First-principles data

Compound	Symmetry	Theory	Unit-cell volume [Å³]	Number of atoms in the cell	Volume per atom [Å³]
W₃Te₂S₄	Cm, monoclinic	r2SCAN+D4	374.2	18	20.79